r2SCAN gives interstitial As in Pt2Ge3 [Pnma] (remark: with the framework broken) a binding energy for single-As insertion of -1.67 eV.